We ran r2SCAN+rVV10 on Ba₂GaSbO (space group P2₁/m, monoclinic) and found that its frequency of the highest phonon mode is 517 cm^-1, its highest Γ-point LO phonon wavenumber is 517 cm^-1, its average phonon frequency ⟨ω⟩ is 146 cm^-1, its Θ_D from the first moment of the phonon DOS is 281 K, its largest phonon band gap is 142 cm^-1 and its vibrational zero-point energy is 27.2 meV/atom.
We ran DFT-r2SCAN on InF₂ (space group C2/c, monoclinic) and found that its frequency of the highest phonon mode is 540 cm^-1, its average phonon frequency ⟨ω⟩ is 210 cm^-1, its Θ_D from the first moment of the phonon DOS is 402 K, its largest phonon band gap is 22 cm^-1, its vibrational zero-point energy is 39.0 meV/atom and its isochoric specific heat capacity (298 K) is 0.438 kJ/(kg K).
We ran r2SCAN+rVV10 on InGeS₃ (space group C2/m, monoclinic) and found that its frequency of the highest phonon mode is 425 cm^-1, its average phonon frequency ⟨ω⟩ is 207 cm^-1, its Θ_D from the first moment of the phonon DOS is 398 K, its largest phonon band gap is 21 cm^-1, its vibrational zero-point energy is 38.6 meV/atom and its isochoric specific heat capacity (298 K) is 0.397 kJ/(kg K).
We ran DFT-r2SCAN on SrGa2O4 (space group P21/c) and found that its frequency of the highest phonon mode is 804 cm^-1, its highest Γ-point LO phonon wavenumber is 804 cm^-1, its average phonon frequency ⟨ω⟩ is 345 cm^-1, its Θ_D from the first moment of the phonon DOS is 662 K, its largest phonon band gap is 55 cm^-1 and its vibrational zero-point energy is 64.2 meV/atom.
When MgAl2TeO6 (space group C2/c) is calculated with DFT-r2SCAN, the frequency of the highest phonon mode is 962 cm^-1, the highest Γ-point LO phonon wavenumber is 962 cm^-1, the average phonon frequency ⟨ω⟩ is 424 cm^-1, the Θ_D from the first moment of the phonon DOS is 813 K, the largest phonon band gap is 44 cm^-1 and the vibrational zero-point energy is 78.8 meV/atom.
When monoclinic FeC₂O₄·2H₂O is calculated with r2SCAN+U+rVV10, the frequency of the highest phonon mode is 3551 cm^-1, the highest Γ-point LO phonon wavenumber is 3551 cm^-1, the average phonon frequency ⟨ω⟩ is 907 cm^-1, the Θ_D from the first moment of the phonon DOS is 1741 K, the largest phonon band gap is 1603 cm^-1 and the vibrational zero-point energy is 168.8 meV/atom.
When Cu2O(SeO3) (space group P21/c) is calculated with DFT-r2SCAN, the frequency of the highest phonon mode is 809 cm^-1, the highest Γ-point LO phonon wavenumber is 809 cm^-1, the average phonon frequency ⟨ω⟩ is 349 cm^-1, the Θ_D from the first moment of the phonon DOS is 669 K, the largest phonon band gap is 91 cm^-1 and the vibrational zero-point energy is 64.9 meV/atom.
We ran r2SCAN+U on α-Fe₂SiO₄ and found that its frequency of the highest phonon mode is 1009 cm^-1, its highest Γ-point LO phonon wavenumber is 1009 cm^-1, its average phonon frequency ⟨ω⟩ is 409 cm^-1, its Θ_D from the first moment of the phonon DOS is 785 K, its largest phonon band gap is 232 cm^-1 and its vibrational zero-point energy is 76.1 meV/atom. Measurements on Fe2SiO4 (Pnma) find a Debye temperature of 700 K (olivine, calorimetric, approximate value).
We ran r2SCAN+U on Bi2Fe4O9 (space group Pbam) and found that its frequency of the highest phonon mode is 830 cm^-1, its highest Γ-point LO phonon wavenumber is 830 cm^-1, its average phonon frequency ⟨ω⟩ is 331 cm^-1, its Θ_D from the first moment of the phonon DOS is 636 K, its largest phonon band gap is 70 cm^-1 and its vibrational zero-point energy is 61.6 meV/atom.
When CdCl2 (space group R-3m) is calculated with r2SCAN+rVV10, the frequency of the highest phonon mode is 245 cm^-1, the highest Γ-point LO phonon wavenumber is 239 cm^-1, the average phonon frequency ⟨ω⟩ is 149 cm^-1, the Θ_D from the first moment of the phonon DOS is 286 K, the largest phonon band gap is 6 cm^-1 and the vibrational zero-point energy is 27.7 meV/atom.
When ordered Sn₀.₅Ge₀.₅Se₂ (space group P-42c, tetragonal) is calculated with r2SCAN+rVV10, the frequency of the highest phonon mode is 311 cm^-1, the highest Γ-point LO phonon wavenumber is 311 cm^-1, the average phonon frequency ⟨ω⟩ is 147 cm^-1, the Θ_D from the first moment of the phonon DOS is 282 K, the largest phonon band gap is 36 cm^-1 and the vibrational zero-point energy is 27.4 meV/atom.
We ran r2SCAN+rVV10 on Rb₂CuBr₂Cl₂ (space group Cmce, orthorhombic) and found that its frequency of the highest phonon mode is 314 cm^-1, its highest Γ-point LO phonon wavenumber is 314 cm^-1, its average phonon frequency ⟨ω⟩ is 114 cm^-1, its Θ_D from the first moment of the phonon DOS is 218 K, its largest phonon band gap is 39 cm^-1 and its vibrational zero-point energy is 21.1 meV/atom.